{"compound": "LaCd (110) [Pm-3m] on RbNdO2 (10-14) [R-3m]", "method": "r2SCAN+rVV10", "remark": "this method failed a lab check: work of separation", "work per unit area to separate the interface into two free surfaces [J/m²]": 0.95}
{"compound": "rhodium (111) [Fm-3m] on tungsten disilicide (001) [I4/mmm]", "method": "r2SCAN+rVV10", "work per unit area to separate the interface into two free surfaces [J/m²]": 5.18, "minimum interfacial distance [angstrom]": 2.27, "junction contact potential [eV]": 0.610}
{"compound": "magnesium antimonate (001) [P4_2/mnm] on lanthanum niobate (110) [C2/c]", "method": "r2SCAN+rVV10", "work per unit area to separate the interface into two free surfaces [J/m²]": 1.43, "minimum interfacial distance [angstrom]": 1.94, "dipole-induced potential shift at the interface [eV]": 2.26}
{"compound": "indium (101) [I4/mmm] on HoRh (110) [Pm-3m]", "method": "r2SCAN+rVV10", "work per unit area to separate the interface into two free surfaces [J/m²]": 2.00, "minimum interfacial distance [angstrom]": 2.64, "junction contact potential [eV]": 0.25}
{"compound": "dimolybdenum nitride (100) [I4_1/amd] on gold (100) [Fm-3m], coincidence cell 4", "method": "r2SCAN+rVV10", "work per unit area to separate the interface into two free surfaces [J/m²]": 3.11, "minimum interfacial distance [angstrom]": 2.51, "junction contact potential [eV]": -1.21}
{"compound": "aluminum niobate (001) [C2/m] on zirconia (111) [Fm-3m]", "method": "r2SCAN+rVV10", "work per unit area to separate the interface into two free surfaces [J/m²]": 1.54, "minimum interfacial distance [angstrom]": 2.02, "dipole-induced potential shift at the interface [eV]": 0.23}
{"compound": "scandium trialuminide (111) [Pm-3m] on bismuth (0001) [R-3m]", "method": "r2SCAN+rVV10", "work per unit area to separate the interface into two free surfaces [J/m²]": 0.809, "minimum interfacial distance [angstrom]": 2.92, "junction contact potential [eV]": 0.213}
{"compound": "Sr3P4 (010) [Fdd2] on hafnium diselenide (0001) [P-3m1]", "method": "r2SCAN+rVV10", "work per unit area to separate the interface into two free surfaces [J/m²]": 0.49, "minimum interfacial distance [angstrom]": 2.99, "dipole-induced potential shift at the interface [eV]": -1.83}